Calculated properties

According to DFT (LDA), Zn2Ba2As2O (I4/mmm, no. 139) has a N(E) within ~0.2 eV of E_F of 0.232 states/eV per atom.

According to DFT-HSE06, CGeSi3 (R3m) has a N(E) within ~0.2 eV of E_F of 0.057 states/eV per atom.

According to DFT (LDA), Zr3Hf2N4 (P-3m1, no. 164) (remark: doubtful) has a N(E) within ~0.2 eV of E_F of 0.455 states/eV per atom.

According to DFT-HSE06, V2MoCu (P4/mmm) has a N(E) within ~0.2 eV of E_F of 0.598 states/eV per atom and an average band velocity magnitude at E_F of 3.573 10⁵ m/s.

At the DFT-HSE06 level, PdTeSe (Pmn21) shows a N(E) within ~0.2 eV of E_F of 0.424 states/eV per atom.

According to vdW-DF3-opt2, Hf2Pt6C (Fm-3m) has a N(E) within ~0.2 eV of E_F of 0.696 states/eV per atom.

At the HISS level, AlAg2Ca3 (P4/mmm, no. 123) shows a N(E) within ~0.2 eV of E_F of 0.515 states/eV per atom.

At the HISS level, the (100) surface of Mn2Fe (C2/m) (4.3 Å film) shows a N(E) within ~0.2 eV of E_F of 0.558 states/eV per atom.

At the mBEEF level, AgZr3Hf3Sb2 (P-62m, no. 189) shows a N(E) within ~0.2 eV of E_F of 0.665 states/eV per atom.

According to DFT-PBEsol, CuNpAsO (P4/nmm, no. 129) has a N(E) within ~0.2 eV of E_F of 1.484 states/eV per atom, a spin polarisation in the vicinity of the Fermi level of 93.19 % and a largest single-site spin moment (m_max) of 2.762 μ_B.

According to DFT-PBEsol, the (001) surface of Ba3Sr (Cmcm) (10.3 Å film) has a N(E) within ~0.2 eV of E_F of 1.238 states/eV per atom.

According to DFT-r2SCAN, Ni2LaMgP2 (P-3m1, no. 164) has a N(E) within ~0.2 eV of E_F of 0.473 states/eV per atom, an isotropic shear modulus μ (Hill approximation) of 56.33 GPa, a Hill-averaged Young's modulus of 145.1 GPa, an elastic constant C11 of 238.0 GPa, an elastic constant C12 of 75.73 GPa and an elastic constant C13 of 90.41 GPa.

At the DFT-HSE06 level, Ru8Pt (I4/mmm, no. 139) shows a N(E) within ~0.2 eV of E_F of 0.817 states/eV per atom.

At the DFT (LDA) level, NiCo7Ir2 (P3m1, no. 156) shows a N(E) within ~0.2 eV of E_F of 1.176 states/eV per atom, a spin polarisation in the vicinity of the Fermi level of -11.21 % and a largest single-site spin moment (m_max) of 1.618 μ_B.

According to r²SCAN+D3(BJ), TiHfSe2Te2 (Pm, no. 6) (+1% (100) biaxial strain) has a N(E) within ~0.2 eV of E_F of 0.279 states/eV per atom, an energy difference ΔE with respect to the unstrained lattice of 1.790 meV atom⁻¹ and an average in-plane stress (tensile positive) of 1.126 GPa.

At the PBEsol+SOC level, CoFeSi (P6_3/mmc, no. 194) shows a N(E) within ~0.2 eV of E_F of 1.041 states/eV per atom, a largest single-site spin moment (m_max) of 1.874 μ_B and a maximum absolute local orbital moment of 0.058 μ_B.